First-principles data

Formula, Symmetry, Case, Method, Néel temperature from HSE06 energy mapping [K]
orthorhombic OsFeO₄, "P2₁2₁2, No. 18", transition: Néel, "HSE06 fit to orders, Monte Carlo", 820